Computed values

Compound	Space group	Case	Theory	Result
iron(II) pyrophosphate	No. 14	(010) facet, 14.7 Å thick film	r2SCAN+rVV10	E_surf 0.81 J/m2
BaCaLa2Ni	No. 123	-	r2SCAN meta-GGA	electric field gradient (EFG) V_zz at barium nuclei 1.76 ×10²¹ V/m²; η of the EFG at Ba 0.00; magnitude of the Ba quadrupole coupling constant 10.1 MHz; Ba NQR frequency ν_NQR (highest line) 5.03 MHz; electric field gradient (EFG) V_zz at calcium nuclei -5.86 ×10²¹ V/m²; η of the EFG at Ca 0.00